When Ta2MoTe6 (Cm) is calculated with r2SCAN+rVV10, the ħω_p is 1.47 eV, the RMS Fermi velocity is 1.97 ×10⁵ m/s, the ρ·λ is 47.7 ×10⁻¹⁶ Ω m², the lowest plasma frequency ωp is 0.72 eV, the ħω_p (max) is 2.08 eV and the product of bulk resistivity and mean free path (ρ0λ) along the optimal axis is 23.6 ×10⁻¹⁶ Ω m².
When ZnRh₂Te₄ (Fd3̄m, no. 227) (T/K = 300) is calculated with r2SCAN+rVV10, the phonon thermal conductivity (κph) is 9.9 W m-1 K-1, the kL (no isotope scattering) is 10 W m-1 K-1, the phonon thermal conductivity for a grain size of 100 nm is 4.4 W m-1 K-1, the lattice thermal diffusivity is 6.3 mm²/s, the volumetric heat capacity at constant volume is 1.59 MJ/(m³ K) and the anharmonic phonon linewidth as a percentage of phonon frequency (weighted by heat capacity) is 0.56.
We ran r²SCAN on Gd₄B₄O₁₁F₂ (C2/c, no. 15) and found that its hole effective mass along a is 2.5 mₑ, its hole effective mass along the b axis is 8.2 mₑ and its hole mass parallel to the c-axis is 38 mₑ.
When Ba4SnP (P4/mmm) is calculated with SCAN+rVV10 (remark: doubtful: it includes the strain energy of another functional's geometry), the ΔEf is -0.84 eV atom⁻¹.
When Hf₂NbCo (P4/mmm, no. 123) is calculated with r²SCAN, the unscreened plasma energy of the conduction electrons is 4.67 eV, the lowest of the three principal unscreened plasma energies is 3.23 eV, the lowest plasmon energy is 18.67 eV, the localized surface plasmon resonance quality factor −ε1/ε2 at 633 nm is 0.16, the solar absorptance at zero transmittance is 39 % and the VLT (10 nm film) is 23 %.
We ran r2SCAN+U on hausmannite (Mn₃O₄) and found that its maximum altermagnetic spin splitting is 0.19 eV and its average altermagnetic spin splitting is 0.038 eV.
We ran r2SCAN+rVV10 on MnNbS₄ (C2/m, no. 12) and found that its 44 component of the elastic stiffness tensor in Voigt notation is 32.6 GPa, its 55 component of the elastic stiffness tensor in Voigt notation is 25.4 GPa, its 66 component of the elastic stiffness tensor in Voigt notation is 22.4 GPa, its 15 component of the elastic stiffness tensor in Voigt notation is -5.0 GPa, its 25 component of the elastic stiffness tensor in Voigt notation is -3.7 GPa and its 35 component of the elastic stiffness tensor in Voigt notation is -25.8 GPa.
We ran r²SCAN on wülfingite (Zn(OH)₂) and found that its frequency ω of the strongest infrared-active mode is 3308 1/cm, its intensity of the strongest IR band is 1258 km/mol, its summed IR intensity ΣI_IR is 4117 km/mol and its highest polar LO phonon frequency is 3444 1/cm.
We ran r²SCAN on Y2CSb (P63/mmc) and found that its absorption cross section per unit volume of a small sphere in water from 400 to 700 nm is 26 μm²/μm³ and its absorption cross section per unit volume of a small sphere in water from 700 to 1350 nm is 6.2 μm²/μm³.
We ran r²SCAN on Ba₄SrInGa₅ (P6̄m2, no. 187) and found that its ρλ product along the least favorable axis is 56.2 ×10⁻¹⁶ Ω m².
We ran r²SCAN on TiWO₅ (Amm2, no. 38) and found that its atomic volume is 12.9 Å3/atom.
When Pb₂MgSnS₄ (P2/m, no. 10) is calculated with r²SCAN, the lowest zone-centre optic mode frequency (negative when imaginary) is 29.93 1/cm.
When In₂Ga₃AlAs₆ (P3m1, no. 156) is calculated with r²SCAN, the lowest zone-centre optic mode frequency (negative when imaginary) is 33.83 1/cm, the direction-averaged lattice contribution to the thermal conductivity at room temperature is 18.50 W m-1 K-1, the κL perpendicular to c at room temperature is 21.72 W m-1 K-1 and the directionally averaged lattice thermal conductivity at room temperature without isotope scattering is 18.66 W m-1 K-1.
We ran HSE06 on Ca(VO)₂(PO₄)₂·4H₂O (P1, no. 1) and found that its calculated minimum direct band gap is 3.90 eV.
We ran r2SCAN with HSE06 band edges on fluorine substituting for sulfur in NaLaGa₄S₈ (Fddd, no. 70) (site multiplicity 32, Wyckoff letter h, frac. coords 0.0 0.34 0.5) and found that its no. of unpaired electrons for defect charge +1 is 0.00, its no. of unpaired electrons for defect charge 0 is 1 and its no. of unpaired electrons for defect charge -1 is 0.00.
When Y₃LuS₄Te₂ (P1̄, no. 2) (P1̄ ordered phase, 43% dissimilar pairs) is calculated with PBEsol, the calculated band gap Eg is 1.58 eV.